- Mg3Zn2O5 [Immm]: rigid-ion Morse (force field) volume of the unit cell (20 atoms) 186.7 Å³
- lithium nitrate (LiNO3) [R-3c, #167]: PBEsol+U volume of the unit cell (hexagonal axes) 285.1 Å³, number of formula units Z 6
- Ti24CsB24O8N8 [P-6m2, #187]: r2SCAN+rVV10 volume of the unit cell (Z = 1) 676.0 Å³
- L10 ZnPd [P4/mmm]: WC volume of the unit cell (2 atoms) 27.47 Å³, volume per atom 13.74 Å³